Computed values

Y5FeTe4 (space group I4/m) by PBEsol+DMFT → electronic specific heat coefficient 28.26 mJ/(mol K²)
Zr2Ni2In (space group P4_2/mnm) by r2SCAN → E above hull 0.0 meV atom⁻¹, atomisation energy per atom 5.16 eV atom⁻¹, N(EF) 0.57 per eV per atom, bare Sommerfeld coefficient 6.70 mJ/(mol K²), calculated density 8.05 g/cc
Ti2MoZn (space group Fm-3m) by r2SCAN → E above hull 37 meV atom⁻¹, atomisation energy per atom 4.29 eV atom⁻¹, N(EF) 1.01 per eV per atom, bare Sommerfeld coefficient 9.48 mJ/(mol K²), calculated density 6.89 g/cc
CoMgIn3 (space group Pm-3m) by PBEsol+DMFT → electronic specific heat coefficient 7.540 mJ/(mol K²)
SbAs (antimony arsenide) (space group R-3m) by r²SCAN+rVV10 → E above hull 13 meV atom⁻¹, atomisation energy per atom 2.93 eV atom⁻¹, N(EF) 0.07 per eV per atom, bare Sommerfeld coefficient 0.32 mJ/(mol K²), calculated density 6.25 g/cc, E_form (SOC) 0.003 eV atom⁻¹; vs experiment: SbAs (allemontite, R-3m): density 6 g/cm³
Ni2Ag2In5Bi (space group P3m1) by PBEsol+DMFT → electronic specific heat coefficient 13.81 mJ/(mol K²)
Cu2GaBiO6 (space group R3) by PBEsol+DMFT → electronic specific heat coefficient 18.79 mJ/(mol K²)
Y2Ni2SiC (space group Immm) by r2SCAN → E above hull 51 meV atom⁻¹, atomisation energy per atom 5.58 eV atom⁻¹, N(EF) 0.76 per eV per atom, bare Sommerfeld coefficient 10.74 mJ/(mol K²), calculated density 5.60 g/cc
La4Ga6O15 (space group Ima2) by r2SCAN → S_vib at 50 K 48 J/(mol K), S_vib at 100 K 155 J/(mol K), S_vib at 200 K 370 J/(mol K), S_vib at 298 K 548 J/(mol K), S_vib at 600 K 925 J/(mol K), S_vib at 1000 K 1230 J/(mol K)
Ba2Ni2Ag (space group Immm) by r2SCAN → E above hull 166 meV atom⁻¹, atomisation energy per atom 3.20 eV atom⁻¹, N(EF) 0.47 per eV per atom, bare Sommerfeld coefficient 5.60 mJ/(mol K²), calculated density 6.69 g/cc
pre-perovskite PbTiO3 (space group I4/m) by r2SCAN → heat capacity at constant volume (50 K) 23.5 J/(mol K), heat capacity at constant volume (100 K) 48.5 J/(mol K), heat capacity at constant volume (200 K) 82.0 J/(mol K), heat capacity at constant volume (298 K) 99.5 J/(mol K), heat capacity at constant volume (600 K) 116.5 J/(mol K), heat capacity at constant volume (1000 K) 121.5 J/(mol K); vs experiment: PbTiO3 (macedonite, P4mm): heat capacity 104.4 J/(mol K) (298.15 K)
amorphous Co56Fe23B21 by r2SCAN (remark: a learned potential made the glass) → vibrational entropy at 300 K 3.02 k_B per atom, zero-point energy (ZPE) 49.0 meV atom⁻¹
Y2PdCu3Ga4 (space group P-4m2) by PBEsol+DMFT → electronic specific heat coefficient 11.68 mJ/(mol K²)
HfTa2CrC3 (space group R3m) by PBEsol+DMFT → electronic specific heat coefficient 18.060 mJ/(mol K²)
RuRh (space group P-3m1) by PBEsol+DMFT → electronic specific heat coefficient 6.078 mJ/(mol K²)
Cs2Pd2NpTe4 (space group C2/m) by r²SCAN+rVV10 → atomisation energy per atom 3.77 eV atom⁻¹, N(EF) 0.55 per eV per atom, bare Sommerfeld coefficient 11.52 mJ/(mol K²), calculated density 6.76 g/cc